Task: estimate the DFT (r2SCAN) result for Ba4Cu3TiO9 (Pm-3n).
Answer: volume 14.4 Å³ per atom

Task: estimate the DFT (r2SCAN) result for Hf2Co3Pt3 (Pmmm).
Answer: volume 14.5 Å³ per atom

Task: estimate the DFT (r2SCAN) result for Sr5Cr2N6 (C2/c) (T/K = 300).
Answer: lattice thermal conductivity 1.4 W/(m K), isotopically pure lattice thermal conductivity 1.4 W/(m K), lattice thermal conductivity in 100 nm grains 1.2 W/(m K), lattice thermal diffusivity 0.69 mm²/s, isochoric heat capacity 2.00 MJ/(m³ K) and heat capacity weighted anharmonic linewidth percent of frequency 2.6

Task: estimate the DFT (LDA) result for Ti4Se5 (I4/m).
Answer: density of states within about 0.2 eV of the Fermi level 0.809 states/eV per atom